When AgAuS2 in P21/c is calculated with r2SCAN meta-GGA, the unit cell volume (Z = 4) is 331.7 Å³.
When cubic AuMnGe in F-43m is calculated with r2SCAN meta-GGA, the unit cell volume (Z = 4) is 227.6 Å³.
We ran MACE-MPA-0 (machine-learned potential) on orthorhombic VTiGe4 in F222 and found that its unit cell volume is 370.7 Å³ and its number of atoms in the cell is 24.
When rhombohedral In2PtTe5 in R-3m is calculated with HSE06+D3, the volume of the unit cell (hexagonal axes, Z = 3) is 631.0 Å³ and the volume per atom is 26.29 Å³.
When monoclinic AlInCu2O4 in C2/m is calculated with GGA-PBEsol, the unit cell volume is 189.4 Å³, the number of formula units Z is 2 and the volume per atom is 11.84 Å³.
We ran GGA-PBE on cubic Rb2GeBr6 in Fm-3m and found that its conventional cell volume (Z = 4) is 1260 Å³.
When cubic SnNi4ScH in F-43m is calculated with r2SCAN meta-GGA, the conventional cell volume (28 atoms) is 338.0 Å³.
We ran rev-vdW-DF2 on Fe4O5 in Cmcm and found that its conventional cell volume (Z = 4) is 349.2 Å³.